First-principles data

LaMgCu2Al (space group I-4m2); DFT-r2SCAN; states at the Fermi level: 0.88 per eV per atom
BaNi₆B₄ (barium nickel boride) (space group #164); DFT-r2SCAN; states at the Fermi level: 0.51 per eV per atom
Ti₂V₄Al₃ intermetallic (space group #12); DFT-r2SCAN; states at the Fermi level: 0.65 per eV per atom
LaZrGa (space group P4/nmm); DFT-r2SCAN; states at the Fermi level: 0.95 per eV per atom
Ba₃In₆Sn₅ intermetallic (space group #59); DFT-r2SCAN; states at the Fermi level: 0.31 per eV per atom
Sr₂Ag₃AuGa₄ intermetallic (space group #115); DFT-r2SCAN; states at the Fermi level: 0.43 per eV per atom
Y₅GaSe₅ (yttrium gallium selenide) (space group #12); r²SCAN+rVV10; states at the Fermi level: 0.11 per eV per atom
FeAm₄OS₆ (space group #186); DFT-r2SCAN; states at the Fermi level: 0.90 per eV per atom